DFT results

Compound & Symmetry & Functional & Calculated G0W0+SOC direct band gap [eV] & Calculated energy difference between the lowest direct and fundamental quasiparticle gaps (G₀W₀ including spin–orbit coupling) [eV] \\
\hline
Ca6HfO8 & Fm-3m & G0W0 from r2SCAN (with r2SCAN's spin-orbit coupling added) & 6.94 & 0.00 \\
MgHg2CdS4 & I-42m & G0W0 from r2SCAN (with r2SCAN's spin-orbit coupling added) & 1.88 & 0.00 \\